compound	functional	directional harmonic mean hole mass ⟨1/mh*⟩⁻¹ [mₑ]	isotropic shear modulus μ (Hill approximation) [GPa]	VRH-averaged elastic modulus E [GPa]	C11 [GPa]	C12 [GPa]	measured
B3 ZnO	PBEsol	0.328	39.55	108.8	170.6	132.5	ZnO (P63mc): hole mass = 0.59 m_e (overall value), shear modulus = 45.6 GPa (ceramic, pore-free), Young's modulus = 125 GPa (polycrystal, 298 K)